First-principles data

Crystal	Space group	Case	Functional	Remark	Result
La3Ni4Sn4	Immm, no. 71	-	r2SCAN	-	energy above the ground-state hull 34 meV per atom; E_coh 4.53 eV/atom; electronic density of states at the Fermi level N(E_F) 0.74 per eV per atom; band-structure Sommerfeld coefficient γ_band 19.2 mJ/(mol K²); crystal density 7.47 g/cm³; formation energy E_f calculated with spin–orbit coupling (SOC) -0.587 eV/atom
Co3RhTe8	C2/m, no. 12	-	r²SCAN+rVV10	-	energy above the ground-state hull 29 meV per atom; E_coh 3.64 eV/atom; electronic density of states at the Fermi level N(E_F) 0.44 per eV per atom; band-structure Sommerfeld coefficient γ_band 12.6 mJ/(mol K²); crystal density 7.86 g/cm³; formation energy E_f calculated with spin–orbit coupling (SOC) -0.237 eV/atom
HfTi2Pd2	I4/mmm, no. 139	-	r2SCAN	-	energy above the ground-state hull 36 meV per atom; E_coh 5.30 eV/atom; electronic density of states at the Fermi level N(E_F) 0.63 per eV per atom; band-structure Sommerfeld coefficient γ_band 7.40 mJ/(mol K²); crystal density 9.71 g/cm³; formation energy E_f calculated with spin–orbit coupling (SOC) -0.508 eV/atom
L12 VPd3	-	-0.5% biaxial strain in the (001) plane	PBEsol+DMFT	-	Sommerfeld parameter γ 72.16 mJ/(mol K²)
Y8AuGe5	I-4, no. 82	-	r2SCAN	-	energy above the ground-state hull 45 meV per atom; E_coh 4.93 eV/atom; electronic density of states at the Fermi level N(E_F) 0.50 per eV per atom; band-structure Sommerfeld coefficient γ_band 16.4 mJ/(mol K²); crystal density 6.08 g/cm³; formation energy E_f calculated with spin–orbit coupling (SOC) -0.952 eV/atom
CoNi2Ir	P4/mmm	-	PBEsol+DMFT	-	Sommerfeld parameter γ 30.788 mJ/(mol K²)
Sr2Rh5Ge4	Fmmm, no. 69	-	r2SCAN	-	energy above the ground-state hull 46 meV per atom; E_coh 4.97 eV/atom; electronic density of states at the Fermi level N(E_F) 0.50 per eV per atom; band-structure Sommerfeld coefficient γ_band 12.9 mJ/(mol K²); crystal density 7.83 g/cm³
MgTaPt2	P4/mmm, no. 123	-	PET-OMAD-S (machine-learned potential)	-	lowest zone-center optical phonon frequency (negative if imaginary) 89.77 cm-1; mean coefficient of linear thermal expansion at T = 300 K 11.79 ppm/K; thermodynamic Grüneisen parameter γ_th at 300 K 2.326; isobaric heat capacity at 300 K 96.68 J/(mol K); 298.15 K entropy 141.44 J/(mol K)
Pd4Ag2Au5	P-1, no. 2	-	r2SCAN	-	energy above the ground-state hull 3 meV per atom; E_coh 3.69 eV/atom; electronic density of states at the Fermi level N(E_F) 0.28 per eV per atom; band-structure Sommerfeld coefficient γ_band 7.3 mJ/(mol K²); crystal density 14.93 g/cm³; formation energy E_f calculated with spin–orbit coupling (SOC) -0.124 eV/atom
Ni5Co2SiGe3	P3m1, no. 156	+5.4% shear strain between [1-100] and [11-20]	PBEsol+DMFT	-	Sommerfeld parameter γ 18.55 mJ/(mol K²)
Mg11Ir2	I-43m, no. 217	-	r2SCAN	-	energy above the ground-state hull 5 meV per atom; E_coh 2.79 eV/atom; electronic density of states at the Fermi level N(E_F) 0.41 per eV per atom; band-structure Sommerfeld coefficient γ_band 12.6 mJ/(mol K²); crystal density 4.37 g/cm³; formation energy E_f calculated with spin–orbit coupling (SOC) -0.234 eV/atom
Ba3Ni4In4	I-43m, no. 217	-	r2SCAN	-	energy above the ground-state hull 114 meV per atom; E_coh 3.39 eV/atom; electronic density of states at the Fermi level N(E_F) 0.65 per eV per atom; band-structure Sommerfeld coefficient γ_band 16.9 mJ/(mol K²); crystal density 6.89 g/cm³
W2RuPt	P4/mmm, no. 123	-	r2SCAN	-	298.15 K entropy 140.28 J/(mol K)
MgMn2Rh3	P4/mmm, no. 123	-	r2SCAN	-	energy above the ground-state hull 8 meV per atom; E_coh 4.53 eV/atom; electronic density of states at the Fermi level N(E_F) 0.78 per eV per atom; band-structure Sommerfeld coefficient γ_band 11.04 mJ/(mol K²); crystal density 8.67 g/cm³
Ca2NbMoO6	P21/c, no. 14	-	r²SCAN+U	-	heat capacity C_v at 50 K 23 J/(mol K); heat capacity C_v at 100 K 79 J/(mol K); heat capacity C_v at 200 K 158 J/(mol K); heat capacity C_v at 298 K 196 J/(mol K); heat capacity C_v at 600 K 233 J/(mol K); heat capacity C_v at 1000 K 243 J/(mol K)
LaTa2Fe9	R-3m	-	r2SCAN	-	energy above the ground-state hull 84 meV per atom; E_coh 5.11 eV/atom; electronic density of states at the Fermi level N(E_F) 0.65 per eV per atom; band-structure Sommerfeld coefficient γ_band 18.4 mJ/(mol K²); crystal density 9.72 g/cm³; formation energy E_f calculated with spin–orbit coupling (SOC) 0.038 eV/atom
RbV3Sb5	P6/mmm, no. 191	-	r²SCAN+rVV10	-	energy above the ground-state hull 6 meV per atom; E_coh 3.61 eV/atom; electronic density of states at the Fermi level N(E_F) 0.33 per eV per atom; band-structure Sommerfeld coefficient γ_band 6.93 mJ/(mol K²); crystal density 5.93 g/cm³; formation energy E_f calculated with spin–orbit coupling (SOC) -0.320 eV/atom
Ta2Si	I4/mcm, no. 140	-	r2SCAN	-	heat capacity C_v at 50 K 18.0 J/(mol K); heat capacity C_v at 100 K 39.9 J/(mol K); heat capacity C_v at 200 K 59.4 J/(mol K); heat capacity C_v at 298 K 66.6 J/(mol K); heat capacity C_v at 600 K 72.6 J/(mol K); heat capacity C_v at 1000 K 74.1 J/(mol K)
Ni2VP3	Pmc21, no. 26	-	PBEsol+DMFT	-	Sommerfeld parameter γ 8.328 mJ/(mol K²)
In(TeO3)Cl	P21/c, no. 14	-	r²SCAN+rVV10	-	heat capacity C_v at 50 K 28.8 J/(mol K); heat capacity C_v at 100 K 64.8 J/(mol K); heat capacity C_v at 200 K 103.8 J/(mol K); heat capacity C_v at 298 K 121.8 J/(mol K); heat capacity C_v at 600 K 141.0 J/(mol K); heat capacity C_v at 1000 K 146.4 J/(mol K)
Sr2Ir3ZnGa4	P-4m2, no. 115	-	r2SCAN	-	energy above the ground-state hull 67 meV per atom; E_coh 4.32 eV/atom; electronic density of states at the Fermi level N(E_F) 0.45 per eV per atom; band-structure Sommerfeld coefficient γ_band 10.6 mJ/(mol K²); crystal density 9.47 g/cm³; formation energy E_f calculated with spin–orbit coupling (SOC) -0.530 eV/atom
PuF5	I4/m, no. 87	-	r²SCAN+rVV10	-	heat capacity C_v at 50 K 40.8 J/(mol K); heat capacity C_v at 100 K 78.0 J/(mol K); heat capacity C_v at 200 K 111.6 J/(mol K); heat capacity C_v at 298 K 127.8 J/(mol K); heat capacity C_v at 600 K 142.8 J/(mol K); heat capacity C_v at 1000 K 147.0 J/(mol K)
Ba7Cl2F12	P-6, no. 174	-	r²SCAN, quasi-harmonic to first order, at constant pressure, with the electrons' part, if any	-	r2SCAN isobaric heat capacity at 300 K 510 J/(mol K)
SrRu2Ge3	Cmcm, no. 63	-	r2SCAN	-	energy above the ground-state hull 108 meV per atom; E_coh 4.72 eV/atom; electronic density of states at the Fermi level N(E_F) 0.42 per eV per atom; band-structure Sommerfeld coefficient γ_band 5.94 mJ/(mol K²); crystal density 7.61 g/cm³
La4Mg3Pd	P4/mmm, no. 123	-	r2SCAN	-	energy above the ground-state hull 38 meV per atom; E_coh 3.40 eV/atom; electronic density of states at the Fermi level N(E_F) 0.87 per eV per atom; band-structure Sommerfeld coefficient γ_band 16.48 mJ/(mol K²); crystal density 5.15 g/cm³
Zr3Ti2Ir3	P63/mcm, no. 193	-	r2SCAN	-	energy above the ground-state hull 1 meV per atom; E_coh 6.85 eV/atom; electronic density of states at the Fermi level N(E_F) 0.82 per eV per atom; band-structure Sommerfeld coefficient γ_band 15.52 mJ/(mol K²); crystal density 11.01 g/cm³; formation energy E_f calculated with spin–orbit coupling (SOC) -0.875 eV/atom
Ca4Mg3In	R-3m, no. 166	-	r2SCAN	-	energy above the ground-state hull 40 meV per atom; E_coh 2.21 eV/atom; electronic density of states at the Fermi level N(E_F) 0.70 per eV per atom; band-structure Sommerfeld coefficient γ_band 13.20 mJ/(mol K²); crystal density 2.39 g/cm³
Pt2GeO6	C2/m, no. 12	-	r²SCAN+rVV10	-	S_vib at 50 K 9.9 J/(mol K); S_vib at 100 K 32.4 J/(mol K); S_vib at 200 K 86.4 J/(mol K); S_vib at 298 K 139.5 J/(mol K); S_vib at 600 K 267.3 J/(mol K); S_vib at 1000 K 374.4 J/(mol K)
Sc5PdSn4	P4/mmm	-	PBEsol+DMFT	-	Sommerfeld parameter γ 22.09 mJ/(mol K²)
Li3Mn2HfSe6	C2/m, no. 12	-	r2SCAN	-	energy above the ground-state hull 19 meV per atom; E_coh 3.97 eV/atom; electronic density of states at the Fermi level N(E_F) 0.34 per eV per atom; band-structure Sommerfeld coefficient γ_band 9.6 mJ/(mol K²); crystal density 5.44 g/cm³; formation energy E_f calculated with spin–orbit coupling (SOC) -1.242 eV/atom
amorphous Ti85Ba10Zr5 oxide	-	-	r²SCAN+rVV10	a learned potential made the glass	vibrational entropy at 300 K 2.19 k_B per atom; zero-point vibrational energy (ZPVE) 72.3 meV per atom
Sc5GaAl4	P4/mmm	-	r2SCAN	-	energy above the ground-state hull 26 meV per atom; E_coh 4.24 eV/atom; electronic density of states at the Fermi level N(E_F) 0.40 per eV per atom; band-structure Sommerfeld coefficient γ_band 9.4 mJ/(mol K²); crystal density 3.51 g/cm³